First-principles data

HfTe (space group I41md) | CHGNet 0.3.0 (machine-learned potential) (remark: doubtful: it relaxed to a cell whose proportions differ from the given one's by over 8%) | volume of the unit cell (8 atoms): 193.5 Å³ | volume per atom: 24.19 Å³
Ti2Mn2Pt2AlGe (space group P-4m2) | PET-OMat-S (machine-learned potential) | volume of the conventional unit cell: 111.0 Å³ | number of atoms in the cell: 8